DFT results

We ran PET-OMat-S (machine-learned potential) on trigonal Ta<sub>2</sub>HfSiC<sub>4</sub> (P3m1, #156) and found that its cell volume is 110.0 Å³, its number of atoms in the cell is 8 and its volume per atom is 13.75 Å³.
We ran PET-OMAD-S+D3(BJ) (machine-learned potential) on ScInN2 (R-3m) and found that its cell volume (hexagonal axes) is 138.7 Å³ and its number of formula units Z is 3.
When orthorhombic intermetallic Cu<sub>10</sub>AlZn<sub>3</sub>Ga<sub>2</sub> (Amm2, #38) is calculated with PET-OMAD-S (machine-learned potential), the cell volume is 391.6 Å³ and the number of atoms in the cell is 32.
When trigonal Ba<sub>2</sub>H<sub>3</sub>I (P-3m1, #164) is calculated with LDA, the cell volume (6 atoms) is 130.7 Å³.
We ran r2SCAN on Li5YS4 (P2/m) and found that its cell volume (Z = 1) is 174.4 Å³.
When monoclinic ordered Cs<sub>0.5</sub>Rb<sub>1.5</sub>AgP<sub>0.5</sub>As<sub>0.5</sub> (Pm, #6) is calculated with MACE-MPA-0 (machine-learned potential), the cell volume (8 atoms) is 271.0 Å³.
When rhombohedral calcium molybdenum oxide (Ca<sub>3</sub>MoO<sub>6</sub>) (R-3, #148) is calculated with r2SCAN, the cell volume (hexagonal axes) is 834.3 Å³ and the number of formula units Z is 6.
We ran r2SCAN on MgZrPdAu (F-43m) and found that its cell volume (16 atoms) is 288.3 Å³.
When Cs2NaInH6 (R-3m) is calculated with r2SCAN, the cell volume (hexagonal axes) is 1078 Å³, the number of formula units Z is 6 and the volume per atom is 17.96 Å³.
When triclinic K<sub>15</sub>N<sub>16</sub>O<sub>16</sub>ClF<sub>32</sub> (P1, #1) is calculated with r2SCANh, the cell volume is 1266 Å³, the number of formula units Z is 1 and the volume per atom is 15.83 Å³.
When tetragonal strontium copper ruthenium germanide (SrCuRuGe<sub>2</sub>) (I-4m2, #119) is calculated with HSE06, the cell volume is 189.1 Å³ and the number of atoms in the cell is 10.
We ran r2SCANh on orthorhombic calcium tellurate (Pbcn, #60) and found that its cell volume (Z = 4) is 329.8 Å³.
When Co3Ni3Cu (P63/m) is calculated with EAM (force field), the cell volume is 156.1 Å³ and the number of atoms in the cell is 14.
We ran r2SCAN+rVV10 on 2H-MoTe2 (P63/mmc) and found that its cell volume (6 atoms) is 154.1 Å³.
When tetragonal intermetallic Y<sub>3</sub>Pt<sub>2</sub>Au (P4/mmm, #123) is calculated with r2SCAN, the cell volume (Z = 1) is 130.6 Å³.
We ran LDA on hexagonal intermetallic NbGa<sub>2</sub> (P6/mmm, #191) and found that its cell volume (3 atoms) is 46.17 Å³ and its volume per atom is 15.39 Å³.
We ran rVV10 on γ-glycine (C2H5NO2) (P31) and found that its cell volume is 232.5 Å³ and its number of formula units Z is 3.
We ran PET-OMAD-S (machine-learned potential) on monoclinic calcium silver indium sulfide (Ca<sub>2</sub>AgInS<sub>4</sub>) (Cm, #8) and found that its cell volume (Z = 2) is 414.8 Å³.
When tetragonal intermetallic PdCuIn<sub>2</sub> (P4/mmm, #123) is calculated with vdW-DF-cx, the cell volume (4 atoms) is 69.31 Å³.
We ran PBE+U on monoclinic gadolinium zinc platinum oxide (Gd<sub>2</sub>ZnPtO<sub>6</sub>) (P2<sub>1</sub>/c, #14) and found that its cell volume is 245.6 Å³ and its number of formula units Z is 2.
We ran r2SCAN+rVV10 on NiC2N2S2 (C2/m) and found that its cell volume (14 atoms) is 219.0 Å³.
When monoclinic intermetallic Ca<sub>3</sub>LaRh<sub>4</sub>Sn<sub>8</sub> (Cm, #8) is calculated with HSE06, the cell volume is 715.2 Å³ and the number of formula units Z is 2.
We ran LC-ωPBE on anti-K2NiF4-type Ca<sub>4</sub>Sb<sub>2</sub>O and found that its cell volume is 354.5 Å³, its number of atoms in the cell is 14 and its volume per atom is 25.32 Å³.
We ran r2SCAN on ScNiSi (Pnma) and found that its cell volume (Z = 4) is 176.8 Å³.